First-principles data

SrPaNb2O8 (space group I-4) by r²SCAN shifted to the HSE06 gap → RI (long-wavelength limit) 2.08, high-frequency dielectric constant 4.34, real refractive index (589 nm) 2.18, Δn (long-wavelength limit) 0.057, refractive-index anisotropy at 589 nm 0.045, optical absorption edge at 1 μm⁻¹ (direct transitions only) 2.33 eV
PtF3 (space group R-3) by r2SCAN → T<sub>C</sub> 48 K, MFA critical temperature T<sub>c</sub> 56 K, Curie–Weiss temperature 56 K, bandwidth of the spin-wave dispersion 25 meV, D<sub>sw</sub> 97 meV Å², exchange stiffness A 0.73 pJ/m; vs experiment: Curie temperature 16 K (LiSbF6 type, magnetization), Curie-Weiss temperature 18 K (LiSbF6 type)
Rb<sub>3</sub>IrF<sub>8</sub> (space group P6<sub>3</sub>mc) by r2SCAN → calculated electronic band gap 1.6 eV
antiperovskite Nd<sub>3</sub>InN by r2SCAN → B<sub>0</sub> 81 GPa